Calculated properties

1. La3MgN in Pmmm: r²SCAN+rVV10 imaginary part of the interband dielectric function at 0.5 eV 64, imaginary part of the interband dielectric function at 0.75 eV 38, imaginary part of the interband dielectric function at 1 eV 27, imaginary part of the interband dielectric function at 1.25 eV 21, imaginary part of the interband dielectric function at 1.5 eV 18, imaginary part of the interband dielectric function at 2 eV 12
2. Al5Ni2Hf in I4/mmm, No. 139: DFT-r2SCAN imaginary part of the interband dielectric function at 0.5 eV 33, imaginary part of the interband dielectric function at 0.75 eV 34, imaginary part of the interband dielectric function at 1 eV 35, imaginary part of the interband dielectric function at 1.25 eV 26, imaginary part of the interband dielectric function at 1.5 eV 26, imaginary part of the interband dielectric function at 2 eV 20
3. BiGa3In4Ba2 in P-4m2, No. 115: DFT-r2SCAN imaginary part of the interband dielectric function at 0.5 eV 44, imaginary part of the interband dielectric function at 0.75 eV 48, imaginary part of the interband dielectric function at 1 eV 30, imaginary part of the interband dielectric function at 1.25 eV 27, imaginary part of the interband dielectric function at 1.5 eV 30, imaginary part of the interband dielectric function at 2 eV 24
4. Y8AsTe3S3 in R-3m, No. 166: r²SCAN+rVV10 imaginary part of the interband dielectric function at 3 eV 4.8, imaginary part of the interband dielectric function at 5 eV 6.6
5. Nb2Ta4C5 in C2/m, No. 12: DFT-r2SCAN imaginary part of the interband dielectric function at 3 eV 14, imaginary part of the interband dielectric function at 5 eV 11
6. FeZr3Sc3Sb2 in P-62m, No. 189: DFT-r2SCAN imaginary part of the interband dielectric function at 3 eV 13, imaginary part of the interband dielectric function at 5 eV 8.8
7. Ga3In4ZnBa2 in P-4m2, No. 115: DFT-r2SCAN imaginary part of the interband dielectric function at 0.5 eV 60, imaginary part of the interband dielectric function at 0.75 eV 29, imaginary part of the interband dielectric function at 1 eV 22, imaginary part of the interband dielectric function at 1.25 eV 21, imaginary part of the interband dielectric function at 1.5 eV 22, imaginary part of the interband dielectric function at 2 eV 26
8. Ag2Pt2O7 in Fd-3m: DFT-r2SCAN imaginary part of the interband dielectric function at 0.5 eV 37, imaginary part of the interband dielectric function at 0.75 eV 29, imaginary part of the interband dielectric function at 1 eV 23, imaginary part of the interband dielectric function at 1.25 eV 14, imaginary part of the interband dielectric function at 1.5 eV 10, imaginary part of the interband dielectric function at 2 eV 4.9
9. AgCu3 in P21/m, No. 11: DFT-r2SCAN imaginary part of the interband dielectric function at 0.5 eV 57, imaginary part of the interband dielectric function at 0.75 eV 18, imaginary part of the interband dielectric function at 1 eV 7.0, imaginary part of the interband dielectric function at 1.25 eV 3.4, imaginary part of the interband dielectric function at 1.5 eV 2.2, imaginary part of the interband dielectric function at 2 eV 6.9
10. Ti8CO3 in C2/m, No. 12: DFT-r2SCAN imaginary part of the interband dielectric function at 3 eV 14, imaginary part of the interband dielectric function at 5 eV 7.2
11. Ag3NaCl6 in Cmmm, No. 65: r²SCAN+rVV10 imaginary part of the interband dielectric function at 3 eV 0.99, imaginary part of the interband dielectric function at 5 eV 1.3
12. Y2Zn2Si3 in Cmcm: DFT-r2SCAN imaginary part of the interband dielectric function at 3 eV 17, imaginary part of the interband dielectric function at 5 eV 8.3
13. Ni9Cr2Ti in P4/mmm, No. 123: DFT-r2SCAN imaginary part of the interband dielectric function at 0.5 eV 78, imaginary part of the interband dielectric function at 0.75 eV 61, imaginary part of the interband dielectric function at 1 eV 41, imaginary part of the interband dielectric function at 1.25 eV 38, imaginary part of the interband dielectric function at 1.5 eV 41, imaginary part of the interband dielectric function at 2 eV 43
14. Y3Pd12Ga in P4/mmm: DFT-r2SCAN imaginary part of the interband dielectric function at 0.5 eV 48, imaginary part of the interband dielectric function at 0.75 eV 34, imaginary part of the interband dielectric function at 1 eV 20, imaginary part of the interband dielectric function at 1.25 eV 12, imaginary part of the interband dielectric function at 1.5 eV 13, imaginary part of the interband dielectric function at 2 eV 21
15. Sn3PdRh4Sr2 in P-4m2, No. 115: DFT-r2SCAN imaginary part of the interband dielectric function at 0.5 eV 66, imaginary part of the interband dielectric function at 0.75 eV 52, imaginary part of the interband dielectric function at 1 eV 39, imaginary part of the interband dielectric function at 1.25 eV 27, imaginary part of the interband dielectric function at 1.5 eV 22, imaginary part of the interband dielectric function at 2 eV 15
16. Pd2NbGe3 in Pmc21, No. 26: DFT-r2SCAN imaginary part of the interband dielectric function at 0.5 eV 33, imaginary part of the interband dielectric function at 0.75 eV 40, imaginary part of the interband dielectric function at 1 eV 33, imaginary part of the interband dielectric function at 1.25 eV 29, imaginary part of the interband dielectric function at 1.5 eV 24, imaginary part of the interband dielectric function at 2 eV 20
17. CaCu5-type Cu5Yb: DFT-r2SCAN imaginary part of the interband dielectric function at 3 eV 7.2, imaginary part of the interband dielectric function at 5 eV 5.2
18. Hf3Ni2CuZn3 in P-62m: DFT-r2SCAN imaginary part of the interband dielectric function at 3 eV 15, imaginary part of the interband dielectric function at 5 eV 8.0
19. Sc5HfPd4 in P4/mmm: DFT-r2SCAN imaginary part of the interband dielectric function at 3 eV 5.7, imaginary part of the interband dielectric function at 5 eV 12
20. LaMg2Au2Zn2 in R-3m: DFT-r2SCAN imaginary part of the interband dielectric function at 0.5 eV 62, imaginary part of the interband dielectric function at 0.75 eV 45, imaginary part of the interband dielectric function at 1 eV 25, imaginary part of the interband dielectric function at 1.25 eV 18, imaginary part of the interband dielectric function at 1.5 eV 12, imaginary part of the interband dielectric function at 2 eV 11
21. Cu2NiAl in P4/mmm: DFT-r2SCAN imaginary part of the interband dielectric function at 0.5 eV 66, imaginary part of the interband dielectric function at 0.75 eV 36, imaginary part of the interband dielectric function at 1 eV 19, imaginary part of the interband dielectric function at 1.25 eV 15, imaginary part of the interband dielectric function at 1.5 eV 13, imaginary part of the interband dielectric function at 2 eV 10
22. VRh5Ir6 in Immm: DFT-r2SCAN imaginary part of the interband dielectric function at 0.5 eV 278, imaginary part of the interband dielectric function at 0.75 eV 126, imaginary part of the interband dielectric function at 1 eV 83, imaginary part of the interband dielectric function at 1.25 eV 60, imaginary part of the interband dielectric function at 1.5 eV 52, imaginary part of the interband dielectric function at 2 eV 40
23. Ru3Y4 in I-43m, No. 217: DFT-r2SCAN imaginary part of the interband dielectric function at 3 eV 18, imaginary part of the interband dielectric function at 5 eV 7.6
24. Y6C2O3N in C2/m: DFT-r2SCAN imaginary part of the interband dielectric function at 3 eV 4.0, imaginary part of the interband dielectric function at 5 eV 3.2
25. Zr2RuRh in P4/mmm: DFT-r2SCAN imaginary part of the interband dielectric function at 3 eV 15, imaginary part of the interband dielectric function at 5 eV 13
26. Al5NiMnHf in I4mm, No. 107: DFT-r2SCAN imaginary part of the interband dielectric function at 3 eV 18, imaginary part of the interband dielectric function at 5 eV 11
27. BiSb3 in R-3m, No. 166: r²SCAN+rVV10 imaginary part of the interband dielectric function at 0.5 eV 77, imaginary part of the interband dielectric function at 0.75 eV 65, imaginary part of the interband dielectric function at 1 eV 60, imaginary part of the interband dielectric function at 1.25 eV 63, imaginary part of the interband dielectric function at 1.5 eV 46, imaginary part of the interband dielectric function at 2 eV 46
28. AlPd6Ba2P in R-3m, No. 166: DFT-r2SCAN imaginary part of the interband dielectric function at 0.5 eV 28, imaginary part of the interband dielectric function at 0.75 eV 35, imaginary part of the interband dielectric function at 1 eV 33, imaginary part of the interband dielectric function at 1.25 eV 28, imaginary part of the interband dielectric function at 1.5 eV 20, imaginary part of the interband dielectric function at 2 eV 16
29. ZnRh5 in P4/mmm, No. 123: DFT-r2SCAN imaginary part of the interband dielectric function at 0.5 eV 196, imaginary part of the interband dielectric function at 0.75 eV 103, imaginary part of the interband dielectric function at 1 eV 70, imaginary part of the interband dielectric function at 1.25 eV 52, imaginary part of the interband dielectric function at 1.5 eV 47, imaginary part of the interband dielectric function at 2 eV 29
30. CaCu5Si2 in Immm: DFT-r2SCAN imaginary part of the interband dielectric function at 0.5 eV 40, imaginary part of the interband dielectric function at 0.75 eV 41, imaginary part of the interband dielectric function at 1 eV 28, imaginary part of the interband dielectric function at 1.25 eV 18, imaginary part of the interband dielectric function at 1.5 eV 16, imaginary part of the interband dielectric function at 2 eV 11
31. Y4SbTe3 in Pm-3m, No. 221: r²SCAN+rVV10 imaginary part of the interband dielectric function at 0.5 eV 9.5, imaginary part of the interband dielectric function at 0.75 eV 2.2, imaginary part of the interband dielectric function at 1 eV 1.6, imaginary part of the interband dielectric function at 1.25 eV 1.4, imaginary part of the interband dielectric function at 1.5 eV 1.9, imaginary part of the interband dielectric function at 2 eV 3.3
32. Zn3Sc3N in Fd-3m, No. 227: DFT-r2SCAN imaginary part of the interband dielectric function at 0.5 eV 33, imaginary part of the interband dielectric function at 0.75 eV 37, imaginary part of the interband dielectric function at 1 eV 29, imaginary part of the interband dielectric function at 1.25 eV 35, imaginary part of the interband dielectric function at 1.5 eV 28, imaginary part of the interband dielectric function at 2 eV 14